Calculated properties

Compound, Space group, System, Functional, Seebeck coefficient at 300 K (doping 1e+18 per cm³) [μV/K], Seebeck coefficient at 300 K (doping 1e+19 per cm³) [μV/K], Seebeck coefficient at 300 K (doping 1e+20 per cm³) [μV/K]
LiAlSiO4·H2O, Pna2_1, conduction electrons, HSE06 + SOC, -407, -216, -70